| Compound | Theory | Remark | Isochoric specific heat capacity from harmonic phonons at 500 K [J/g·K] | Isochoric specific heat capacity from harmonic phonons at 600 K [J/g·K] |
|---|---|---|---|---|
| a-Nb0.62Ti0.2Al0.11Si0.07O2.255 | r2SCAN+rVV10 | a learned potential made the glass | 0.652 | 0.678 |